Computed values

NaSbI₄ (C2/m) / r2SCAN+rVV10 / monolayer E_vac − E_VBM: 6.49 eV / electron affinity of an isolated layer: 4.46 eV / layer thickness d (between outermost atomic centres): 3.60 Å / layer strain upon isolation from the bulk: 0.0 % / interlayer d-spacing of the bulk: 6.90 Å / distance of closest approach between atoms of different layers: 4.20 Å
LiZnI₃ (P1̄) / r2SCAN+rVV10 / monolayer E_vac − E_VBM: 6.63 eV / electron affinity of an isolated layer: 2.81 eV / layer thickness d (between outermost atomic centres): 4.26 Å / interlayer d-spacing of the bulk: 7.15 Å / distance of closest approach between atoms of different layers: 4.08 Å
RaPb₂I₆ (C2/m) / r2SCAN+rVV10 / monolayer E_vac − E_VBM: 6.76 eV / electron affinity of an isolated layer: 3.57 eV / layer thickness d (between outermost atomic centres): 3.90 Å / interlayer d-spacing of the bulk: 6.92 Å / distance of closest approach between atoms of different layers: 4.01 Å